[DFT-r2SCAN] La2OSeF2 in R-3m: volume = 18.5 Å³ per atom
[r2SCAN+rVV10 shifted to the HSE06 gap] C15H10N4O2 in P-1: onset of direct absorption at 1 per μm = 3.77 eV, calculated onset above band gap = 0.01 eV, onset of direct absorption at 10 per μm = 3.97 eV, direct absorption at 589 nm = 0.00 per μm, efficiency of an ideal solar cell 0.5 μm thick by direct absorption = 0.3 %
[DFT-r2SCAN] WCuBa2O6 in I4/mmm: electrons per atom (filled shells, Ba 5p) = 5.9, band centre from the valence band top (filled shells, Ba 5p) = -10.88 eV, electrons per atom (filled shells, Cu 3d) = 9.2, band centre from the valence band top (filled shells, Cu 3d) = -2.06 eV, electrons per atom (filled shells, W 5d) = 3.1, band centre from the valence band top (filled shells, W 5d) = -4.58 eV
[DFT-r2SCAN] AlMn4Ti4 in P3m1: density = 5.73 g/cm³, cohesive energy = 4.10 eV/atom, states at Fermi level = 0.60 per eV per atom
[r2SCAN + spin-orbit coupling] GaInAg2O4 in P-3m1 (remark: The undoped crystal's own electrons and holes change the coefficient by 10 μV/K or more up to 10¹⁸ per cm³ at 600 K and up to 10¹⁹ at 900 K, and the second set's often at heavier doping and lower temperature too. Those values, of which some even have their sign reversed, hang on the gap, and on giving electrons and holes the same relaxation time. r2SCAN usually makes a gap too narrow. HSE06 gives these bands a gap of 1.74 eV): undoped Seebeck coefficient with scattering by density of states (600 K) = -649 μV/K, undoped Seebeck coefficient with scattering by density of states (900 K) = -425 μV/K
[PBEsol+D3(BJ)] Cs6GaBAs4 in C2: calculated band gap = 1.57 eV
[MACE-MPA-0 (machine-learned potential)] ordered Mg0.25Zn0.75Co in P4/mmm (remark: doubtful: it relaxed to a cell whose proportions differ from the given one's by over 8%): elastic constant C44 = 84.53 GPa, Poisson's ratio (Hill average) = 0.350
[HSE06 + spin-orbit coupling] MoWSe3S in P-6m2: undoped Seebeck coefficient with scattering by density of states (600 K) = -171 μV/K, undoped Seebeck coefficient with scattering by density of states (900 K) = -208 μV/K
[DFT-r2SCAN] RhNiSc2 in P4/mmm: interband ε2 (0.5 eV) = 63, interband ε2 (0.75 eV) = 55, interband ε2 (1 eV) = 29, interband ε2 (1.25 eV) = 16, interband ε2 (1.5 eV) = 11, interband ε2 (2 eV) = 7.5
[DFT-r2SCAN] Ta3Ir5 in Cmmm: shear modulus = 151 GPa, Young's modulus = 391 GPa, Poisson ratio = 0.29, density = 20.2 g/cm³, hydrostatic bulk modulus = 310 GPa, universal anisotropy index = 0.36
[DFT-r2SCAN] Mn2B in I4/mcm: lattice constant a = 5.022 Å, lattice constant c = 4.071 Å, density = 7.808 g/cm³, mean distance to the nearest neighbour = 2.110 Å, shortest distance from Mn to its first shell of neighbours = 2.147 Å, longest distance from Mn to its first shell of neighbours = 2.674 Å [expt.: a = 5.148, c = 4.208 Å (CuAl2 type, X-ray diffraction), density = 7.19 g/cm³ (CuAl2 type, X-ray density, X-ray diffraction)]
[DFT-HSE06] InHg2LiS4 in I-42m: calculated least direct gap = 1.80 eV
[r2SCAN + spin-orbit coupling] Ir2MnCr in P4/mmm: spin magnetisation = 0.09 T
[DFT-PBEsol] Al2NiRu2 in I4mm: density of states within about 0.2 eV of the Fermi level = 1.093 states/eV per atom
[DFT-r2SCAN] V3Nb3Sb2 in R32: electrons per atom (filled shells, Sb 5p) = 3.5, band centre from the Fermi level (filled shells, Sb 5p) = -4.31 eV
[DFT-r2SCAN] film of VB on InAlAs2 (110): interface energy = 2.04 J/m²
[r2SCAN+rVV10 with HSE06 band edges] antimonene/HgI2 bilayer: electron barrier from the lower sheet into the upper = 0.367 eV
[DFT-PBEsol] CdAu3Mn in P2_1/m: formation energy = -0.08 eV per atom
[DFT-r2SCAN] Co5Ir in C2/m, (310) surface, ending in Co5Ir over Co5Ir: work function = 4.99 eV
[DFT-HSE06] dolomite-type BaTi(BO3)2 in R-3, interstitial H (remark: further charges may be stable; The perfect crystal gains by a distortion that a defect or a carrier set off in another calculation, so it is probably unstable at 0 K, and these numbers are for the undistorted form): transition level above valence band (+1/-1) = 3.43 eV, transition level below conduction band (+1/-1) = 0.81 eV
[r2SCAN+rVV10] Cs2RbO in C2/m: cohesive energy = 2.20 eV/atom, density = 3.08 g/cm³
[DFT-r2SCAN] Ni16P32Se in R3, no spin: density = 4.97 g/cm³, cohesive energy = 4.13 eV/atom, states at Fermi level = 0.223 per eV per atom
[DFT-r2SCAN] TiPd6Hg in P4/mmm: resistivity times mean free path along worst axis = 20.3 ×10⁻¹⁶ Ω m²
[DFT-r2SCAN] NiCr in P4/mmm: states at the Fermi level = 0.80 per eV per atom